Task: estimate the hybrid DFT (HSE06) result for Co substituting for Cu in Sc4Rh2AuCu [R-3m] (1 in 4).
Answer: substitution energy 0.53 eV

Q: What does PBEsol+DMFT give for PtRuHfSc [F-43m]?
A: The largest lasting moment of a d shell in the paramagnet is 0.109 μB, the largest instantaneous moment of a d shell is 1.466 μB and the mass enhancement of the quasiparticles is 1.062.

Q: What does r2SCAN+rVV10 give for TiCu2F8 [C2/m]?
A: The calculated band gap is 1.72 eV.

Task: estimate the DFT (r2SCAN) result for Y2RuAu [Fm-3m].
Answer: shear modulus 35.3 GPa, Young's modulus 95.4 GPa, Poisson ratio 0.35, density 9.32 g/cm³, hydrostatic bulk modulus 108 GPa and universal anisotropy index 0.13

Q: What does DFT (r2SCAN) give for FeSn3Se [Pm-3m]?
A: The field gradient Vzz (Fe) is 0.00 ×10²¹ V/m², the field gradient Vzz (Sn) is -59.3 ×10²¹ V/m², the field gradient's asymmetry (Sn) is 0.00 and the field gradient Vzz (Se) is 0.00 ×10²¹ V/m².

Q: What does r2SCAN+U give for MoAlCa2O6 [P21/c]?
A: The volume is 10.9 Å³ per atom.

Q: What does DFT (r2SCAN) give for NiZrSi [Imma]?
A: The electron-phonon coupling constant λ is 0.372 and the electrons' mean free path at 300 K is 3.757 nm.

Q: What does r2SCAN+rVV10 give for Sn4SF6 [Cmc21]?
A: The energy above hull is 70 meV/atom, the cohesive energy is 4.05 eV/atom, the density is 4.60 g/cm³ and the formation energy with spin-orbit coupling is -2.016 eV/atom.

Q: What does r2SCAN+rVV10 give for hafnium trisulfide (HfS3) [P21/m]?
A: The lattice thermal conductivity in its best direction at 300 K by the Boltzmann equation in r2SCAN is 24.41 W/(m K).

Task: estimate the TM result for Sn3Fe6SiGe2 [Immm] (remark: doubtful: it includes the strain energy of another functional's geometry).
Answer: formation energy 0.03 eV per atom

Q: What does DFT (r2SCAN) give for Bi2CeLi3Se6 [C2/m]?
A: The field gradient Vzz (Bi) is 0.95 ×10²¹ V/m², the field gradient's asymmetry (Bi) is 0.28, the quadrupole coupling size (Bi) is 9.72 MHz and the highest NQR line (Bi) is 1.61 MHz.

Task: estimate the DFT (r2SCAN) result for CrB-type GaLu.
Answer: quadrupole coupling size (Ga) 12.9 MHz and highest NQR line (Ga) 7.28 MHz

Task: estimate the MACE-MPA-0 (machine-learned potential) result for CuZnSi2O6 [R3].
Answer: elastic constant C11 361.7 GPa, elastic constant C12 170.4 GPa, elastic constant C13 94.52 GPa, elastic constant C33 251.1 GPa and elastic constant C44 -1.81 GPa

Q: What does PBEsol+DMFT give for La2RuGe [Amm2]?
A: The largest lasting moment of a d shell in the paramagnet is 0.000 μB, the largest instantaneous moment of a d shell is 1.478 μB and the mass enhancement of the quasiparticles is 1.046.

Q: What does r2SCAN+rVV10 give for Mo(110) in contact with Ti2N(101)?
A: The work of separation is 3.77 J/m², the work of adhesion (at most twice the metal's surface energy) is 3.77 J/m², the contact angle is 83.3 degrees and the spacing is 1.95 Å.

Q: What does DFT (r2SCAN) give for the (110) surface of AuEr [Pm-3m] (outermost layer AuEr, subsurface AuEr)?
A: The work function is 3.45 eV.